crystalline Ir3Zr/hafnium oxide gate stack, interfacial oxygen 2 nm⁻² by r²SCAN with HSE06 band edges (remark: a learned potential made the glass; doubtful) -> Schottky barrier to the valence band 3.43 eV
VPd2 (space group Immm), calculated at 600 K by r2SCAN (remark: metallic, and in good metals electrons carry most of the heat; by r2SCAN, their part is 45 W/(m K) at 300 K; the lattice part leaves out scattering by electrons, so may be too high) -> lattice thermal conductivity along the a axis 6.7 W m-1 K-1, κL along b 4.2 W m-1 K-1, c-axis phonon thermal conductivity kph 3.2 W m-1 K-1
thallium hexachloroplatinate (100) covered by lead sulfide (100) by r²SCAN+rVV10 -> work of separation 0.24 J/m², shortest interatomic distance across the interface 3.38 Å, interface dipole potential -0.18 eV
GeMo7S16 (space group Cm) by r²SCAN+D4 -> volumetric mass density 4.73 g/cm³, decomposition energy (negative if stable) 139 meV atom⁻¹